Simulation summary

| Formula | Space group | Functional | Remark | Result |
|---|---|---|---|---|
| Ba4RuAu | C2/m | HSE06 hybrid DFT | - | unit cell volume (Z = 2) 545.8 Å³; volume per atom 45.48 Å³ |
| orthorhombic Li2UO4 | Cmmm, no. 65 | revPBE0 | doubtful: it relaxed to a cell whose proportions differ from the given one's by over 8% | unit cell volume 189.2 Å³; number of atoms in the cell 14 |
| LaAu2O4 | I41/a | r2SCAN meta-GGA | - | unit cell volume 394.5 Å³; number of formula units Z 4 |
| orthorhombic CsLu3O5 | Pmmm, no. 47 | r2SCAN meta-GGA | - | unit cell volume (Z = 1) 151.0 Å³ |
| cubic SrMgLaIn | F-43m, no. 216 | r2SCAN meta-GGA | - | unit cell volume (Z = 4) 521.8 Å³; volume per atom 32.61 Å³ |
| cubic CeIr2 | Fd-3m, no. 227 | r2SCAN meta-GGA | - | unit cell volume (Z = 8) 435.8 Å³ |
| monoclinic Tb5O4(SeO3)2Cl3 | C2/m, no. 12 | HSE06 hybrid DFT | - | unit cell volume (40 atoms) 658.0 Å³ |
| SrTiNiAs2 | I-4m2 | DFT (PBEsol) | - | unit cell volume 196.2 Å³; number of atoms in the cell 10; volume per atom 19.62 Å³ |
| orthorhombic Rb2PtPo2 | Immm, no. 71 | r²SCAN+rVV10 | - | unit cell volume (10 atoms) 365.8 Å³ |
| monoclinic LaIn2BiS4 | P2/m, no. 10 | PET-OMat-S (machine-learned potential) | - | unit cell volume 224.7 Å³; number of atoms in the cell 8; volume per atom 28.08 Å³ |
| monoclinic Rb2TlBi | P21/m, no. 11 | r²SCAN+rVV10 | - | unit cell volume (Z = 2) 357.9 Å³ |
| Bi2Si2O7 | C2/m | DFT (PBEsol) | - | unit cell volume (22 atoms) 305.8 Å³ |
| monoclinic Ti2PbBi | C2, no. 5 | r2SCAN meta-GGA | - | unit cell volume 798.4 Å³; number of atoms in the cell 32 |
| monoclinic Rb2ZrCl2I4 | C2/m, no. 12 | HSE06 hybrid DFT | - | unit cell volume 726.2 Å³; number of atoms in the cell 18; volume per atom 40.35 Å³ |
| triclinic C18H12F4 | P-1, no. 2 | rVV10 | doubtful: the cell isn't fully relaxed | unit cell volume (34 atoms) 335.5 Å³ |
| triclinic BeCd3HgTe5 | P1, no. 1 | DFT (PBEsol) | - | unit cell volume (10 atoms) 312.7 Å³ |
| monoclinic Ta4Si | P2/c, no. 13 | r2SCAN meta-GGA | - | unit cell volume (80 atoms) 1374 Å³ |
| tetragonal RbNa2TaSe4 | I-42m, no. 121 | r²SCAN+D3(BJ)-ATM | - | unit cell volume (16 atoms) 496.8 Å³; volume per atom 31.05 Å³ |
| cubic Tm2S3 | Ia-3, no. 206 | r²SCAN0 | - | unit cell volume 1940 Å³; number of atoms in the cell 80 |
| tetragonal GeO2 | - | DFT-LDA | - | unit cell volume (6 atoms) 56.35 Å³ |
| triclinic Ba3SrCu2Se4 | P-1, no. 2 | r2SCAN meta-GGA | - | unit cell volume 2439 Å³; number of atoms in the cell 80 |
| orthorhombic LaCuHf2N4 | Cmcm, no. 63 | SOGGA | - | unit cell volume 392.1 Å³; number of atoms in the cell 32; volume per atom 12.25 Å³ |
| Ag3PS4 | I-42m | r2SCAN meta-GGA | - | unit cell volume 346.0 Å³; number of formula units Z 2 |
| BaZrN2 | R-3m | MACE-MPA-0 (machine-learned potential) | - | unit cell volume (hexagonal axes) 193.6 Å³; number of atoms in the cell 12 |
| orthorhombic Cd2ZnSe3 | Imm2, no. 44 | r2SCAN meta-GGA | - | unit cell volume 319.8 Å³; number of atoms in the cell 12; volume per atom 26.65 Å³ |
| tetragonal Na2MgCl4 | I-42d, no. 122 | r²SCAN+rVV10 | - | unit cell volume (Z = 4) 696.6 Å³ |
| Pb4CdTe3Se2 | C2/m | r2SCAN meta-GGA | - | unit cell volume (Z = 2) 630.7 Å³; volume per atom 31.53 Å³ |
| rhombohedral PtNi3Al4 | R3, no. 146 | DFT (PBEsol) | - | unit cell volume (hexagonal axes, 24 atoms) 304.3 Å³ |
| trigonal K2SnF6 | P-31m, no. 162 | r2SCAN meta-GGA | - | unit cell volume 159.3 Å³; number of formula units Z 1 |
| trigonal Hf3TiSe5Te3 | P3m1, no. 156 | rev-vdW-DF2 | - | unit cell volume 310.5 Å³; number of formula units Z 1 |
| InAuO | P4/mmm | RPBE | - | unit cell volume (3 atoms) 57.01 Å³ |
| kesterite Cu2ZnSnSe4 | I-4, no. 82 | PW91 | - | unit cell volume 386.2 Å³; number of formula units Z 2 |